Simulation summary

K2BaMo2O8 (R-3m)
functional: WC
unit cell volume (hexagonal axes): 650.2 Å³
number of atoms in the cell: 39

Pb2Sc2Te5 (Cm, #8)
functional: DFT-PBEsol
unit-cell volume (18 atoms): 567.4 Å³
volume per atom: 31.52 Å³

CuAl2O4 spinel
functional: MACE-MPA-0 (a learned potential that was trained on PBE), at its own relaxed structure and not DFT's
unit-cell volume: 545.4 Å³
number of atoms in the cell: 56
volume per atom: 9.740 Å³

Li2SnBr6 (P42/mnm, #136)
functional: DFT (r2SCAN)
unit cell volume: 493.6 Å³
number of formula units Z: 2
volume per atom: 27.42 Å³

V3AsN (Cmcm, #63)
functional: r²SCAN+rVV10
unit cell volume (Z = 4): 240.0 Å³
volume per atom: 12.00 Å³

MnFeCu2P2 (P4222)
functional: DFT (r2SCAN)
cell volume (Z = 2): 166.2 Å³

PtPdTe4 (P21/c, #14)
functional: DFT (r2SCAN)
unit cell volume: 295.6 Å³
number of atoms in the cell: 12

LaAs (F-43m, #216)
functional: DFT (LDA)
conventional cell volume (Z = 4): 296.2 Å³

TaTiSi2C4 (P3m1, #156)
functional: BLYP
volume of the conventional unit cell: 100.6 Å³
number of atoms in the cell: 8
volume per atom: 12.58 Å³

ReMoB4 (Cm)
functional: PET-MAD-S 1.6 (machine-learned potential)
cell volume (Z = 2): 107.5 Å³

Ho3GaS6 (Cmc21, #36)
functional: DFT (r2SCAN)
unit cell volume: 898.4 Å³
number of atoms in the cell: 40
volume per atom: 22.46 Å³

Ba2MnO3 (C2/c)
functional: DFT (r2SCAN)
volume of the conventional unit cell: 836.6 Å³
number of formula units Z: 8